Simulation summary

| compound | symmetry | case | functional | result |
|---|---|---|---|---|
| LiGa | Fd-3m, No. 227 | -2% (001) biaxial strain | vdW-DF2 | min. optical phonon freq. at Γ (imag. as negative) 147.6 1/cm |
| RuCuAl2 | P4/mmm, No. 123 | - | DFT (PBEsol) | min. optical phonon freq. at Γ (imag. as negative) 144.8 1/cm; phonon-limited basal-plane resistivity at 300 K 8.650 μΩ cm; phonon-limited electrical resistivity ρc at 300 K 11.19 μΩ cm; λ 0.300; electron MFP at 300 K 15.46 nm |